Calculated properties

formula	symmetry	theory	linear birefringence	refractive index (RI)
Cu2SiSe3	Cc	r²SCANh, of the electrons alone, at long wavelengths	0.136	2.923